{"formula": "MgZr2N3", "sg": "C2/c", "xc": "DFT (PBEsol)", "volume of the conventional unit cell (24 atoms) [Å³]": 273.4, "volume per atom [Å³]": 11.39}
{"formula": "Pb4HgS3Se2", "sg": "I4/mmm, tetragonal", "xc": "r2SCAN meta-GGA", "volume of the conventional unit cell [Å³]": 545.5, "number of formula units Z": 2}
{"formula": "InBiCr2O6", "sg": "R3, rhombohedral", "xc": "PET-OMat-S (machine-learned potential)", "volume of the conventional unit cell (hexagonal axes, Z = 3) [Å³]": 375.1, "volume per atom [Å³]": 12.50}
{"formula": "Al3PBi2", "sg": "P3m1, trigonal", "xc": "r2SCAN meta-GGA", "volume of the conventional unit cell (Z = 2) [Å³]": 335.2}
{"formula": "GeSiTe3", "sg": "P2_1/c, monoclinic", "xc": "r²SCAN+rVV10", "volume of the conventional unit cell [Å³]": 624.0, "number of formula units Z": 4}
{"formula": "Hf3Ni3Sb4", "sg": "I-43d, cubic", "xc": "r2SCAN meta-GGA", "volume of the conventional unit cell [Å³]": 740.0, "number of atoms in the cell": 40}
{"formula": "PbTiN2", "sg": "R-3m, rhombohedral", "xc": "MACE-MPA-0 (machine-learned potential)", "volume of the conventional unit cell (hexagonal axes, Z = 3) [Å³]": 161.9}
{"formula": "Ca3ScNi8", "sg": "R3m, rhombohedral", "xc": "r2SCAN meta-GGA", "volume of the conventional unit cell (hexagonal axes, 36 atoms) [Å³]": 525.2, "volume per atom [Å³]": 14.59}